Computed values

With DFT-r2SCAN, we obtain for ScMn11B [P1] a net magnetic moment of 0.00 μB/atom. With DFT-r2SCAN, we obtain for TaFe3 [P4/mmm] (remark: the magnetic order is undecided) a net magnetic moment of 1.47 μB/atom. With DFT-r2SCAN, we obtain for Gd2Ni2SnGe [P-6m2] (1 + 1 superlattice) a net magnetic moment of 2.37 μB/atom. Calculations on Cu2FeF9 [P-3m1, #164] with r2SCAN+U yield a net magnetic moment of 0.00 μB/atom. Calculations on Sc3CoIr2 [Cmmm, #65] with DFT-r2SCAN yield a net magnetic moment of 0.05 μB/atom. With DFT-r2SCAN, we obtain for ordered Fe5Ge1.5Si1.5 [P-62m, #189] a net magnetic moment of 1.30 μB/atom. With r2SCAN+U, we obtain for Sr3BiFe2O9 [P-3m1, #164] a net magnetic moment of 0.00 μB/atom. Calculations on TiHf2VO8 [C222, #21] (with the lattice vectors of TiHf2NbO8) with DFT-r2SCAN yield a net magnetic moment of 0.08 μB/atom. With r2SCAN+rVV10, we obtain for Rb3CeAc2Se6 [C2/m, #12] a net magnetic moment of 0.08 μB/atom. Calculations on (NH4)2NaFeF6 [Fm-3m] with r2SCAN+U yield a net magnetic moment of 0.00 μB/atom. Calculations on CaMnAu2 [Fm-3m] with WC yield a net magnetic moment of 1.08 μB/atom. With DFT-r2SCAN, we obtain for ScFeZn11 [C2/m] a net magnetic moment of 0.00 μB/atom. With LAK, we obtain for cubic BaVO3 (uniaxial [111] strain of -3%) (remark: doubtful) a net magnetic moment of 0.20 μB/atom. Calculations on K2TlMoF6 [P21/c] with r2SCAN+U yield a net magnetic moment of 0.30 μB/atom. With DFT-r2SCAN, we obtain for Pd12Cu3Ga [P4/mmm, #123] a net magnetic moment of 0.00 μB/atom. With DFT-r2SCAN, we obtain for NbW2GeSi5 [I4mm, #107] a net magnetic moment of 0.00 μB/atom. Calculations on Ca7BeMn8Te8O48 [P3, #143] with r2SCAN+U (remark: the magnetic order is undecided) yield a net magnetic moment of 0.00 μB/atom. With DFT-r2SCAN, we obtain for ScAuSi [F-43m] a net magnetic moment of 0.00 μB/atom. Calculations on vanadium(IV) selenide [R3m, #160] (pressurized to 1 GPa) with PBEsol+SOC yield a net magnetic moment of 0.27 μB/atom. Calculations on Cd3NpO6 [R-3, #148] with r2SCAN+U yield a net magnetic moment of 0.00 μB/atom. With DFT-r2SCAN, we obtain for Co3Al3Si [R-3m] a net magnetic moment of 0.20 μB/atom. With r2SCAN+rVV10, we obtain for InGe2SbTe5 [P3m1, #156] a net magnetic moment of 0.00 μB/atom. With DFT-HSE06, we obtain for Sr2Ca2Bi2O [I4/mmm, #139] a net magnetic moment of 0.00 μB/atom. Calculations on KIrV2O8 [C2/m, #12] with DFT-r2SCAN yield a net magnetic moment of 0.17 μB/atom.